DFT results

Formula, Symmetry, Functional, Result
tetragonal AsCaGeNi2, "I4mm, #107", r²SCAN, E_hull 14 meV/atom; cohesive energy 4.29 eV per atom; density of states at the Fermi energy 0.60 per eV per atom; γ_band 7.10 mJ/(mol K²); density ρ 6.22 g/cm^3
monoclinic Ca2Ga6Ir, "C2/m, #12", r²SCAN, E_hull 65 meV/atom; cohesive energy 3.68 eV per atom; density of states at the Fermi energy 0.25 per eV per atom; γ_band 5.40 mJ/(mol K²); density ρ 6.85 g/cm^3; formation energy with SOC -0.531 eV per atom
cubic CuMgNiSn, "F-43m, #216", r²SCAN, E_hull 77 meV/atom; cohesive energy 3.52 eV per atom; density of states at the Fermi energy 0.28 per eV per atom; γ_band 2.64 mJ/(mol K²); density ρ 7.37 g/cm^3; formation energy with SOC -0.138 eV per atom
orthorhombic AlGa2Pd8, "Immm, #71", r²SCAN, E_hull 32 meV/atom; cohesive energy 4.39 eV per atom; density of states at the Fermi energy 0.31 per eV per atom; γ_band 7.9 mJ/(mol K²); density ρ 10.29 g/cm^3